Computed values

r²SCAN predicts that Ta5AlB2 (tantalum aluminum boride) (space group I4/mcm) has a calculated band gap Eg of 0.00 eV.

r²SCAN predicts that RuO(PO4) (space group C2/c) (at 300 K) has a median heat-carrier MFP of 37 nm, a median vg of heat-carrying phonons of 3.7 km/s and a thermal-conductivity-weighted median phonon lifetime of 8.3 ps.

r2SCAN+U predicts that BaFeIrO6 (barium iron iridium oxide) (space group P312) has a magnetic moment per atom of 0.00 Bohr magnetons per atom.

r²SCAN predicts that AcAlV2O8 (space group P-3m1) has an energy above the ground-state hull of 11 meV per atom, an E_coh per atom of 6.33 eV/atom, a ρ of 4.76 g/cc and a formation energy per atom including spin-orbit coupling of -3.061 eV/atom.

r²SCAN predicts that FeNiAs (space group Pm) has a site magnetic moment (max.) of 2.89 μB, a saturation magnetization of 0.00 T, a magnitude of the spin polarisation P at the Fermi energy of 0.00 % and a min(E_non-FM) − EFM of -73 meV per magnetic atom.

r²SCAN predicts that Ce3ThPu2N6 (cerium thorium plutonium nitride) (space group C2/m) has a Ce-projected spin moment magnitude from a calculation with spin-orbit coupling of 0.54 μB and a Pu-projected spin moment magnitude from a calculation with spin-orbit coupling of 4.05 μB.

r²SCAN gives BaCaY4O8 (space group F-43m) a calculated minimum direct energy gap of 4.649 eV.

r²SCAN predicts that Na2Ca3Ta2O9 (sodium calcium tantalum oxide) (space group R32) has a me* of 0.88 mₑ.